Computed values

- Cu2V0.5As1.5O7 (C2/c), random solid solution: r²SCAN mixing energy -0.5 meV/atom, interaction parameter -0.014 eV per shared site, net spin moment 0.00 μB/atom, density 4.45 g/cm³, volume above Vegard's law 0.3 %
- Ni2CoSbO6 (P1): r²SCAN mean spins with what they induce (Co) 3.72 μB
- Mg2HgCdSe4 (I-42m), Al on Mg's site, in the growth that favours it most: r2SCAN+rVV10 with HSE06 band edges formation energy with Fermi level at valence band top (charge +1) -1.20 eV, formation energy with Fermi level at valence band top (charge 0) 0.76 eV
- calcium manganite (Cmcm): r2SCAN+U density 4.61 g/cm³